Calculated properties

- La-Ni-Zn-Ga compound La<sub>2</sub>NiZn<sub>3</sub>Ga<sub>4</sub> (P-4m2, #115): r2SCAN bulk modulus 86 GPa
- Ba-Sc-Bi compound BaScBi<sub>2</sub> (C2/m, #12): r2SCAN+rVV10 bulk modulus 38 GPa